We ran DFT (r2SCAN) on the (010) surface of CoNi3Si4 (Pm) (remark: on the NiSi side of (010), next to Si) and found that its barrier to splitting adsorbed NH3 in r2SCAN is 0.46 eV, its transition-state energy for splitting NH3 in r2SCAN is -0.47 eV and its energy of NH3's fragments side by side in r2SCAN is -1.39 eV.
When the L21 Co$_{2}$CrAl(110) surface is calculated with DFT (r2SCAN) (remark: on (110), N next to Co and Cr, H to Co), the barrier to splitting adsorbed NH3 in r2SCAN is 0.79 eV and the transition-state energy for splitting NH3 in r2SCAN is -0.374 eV.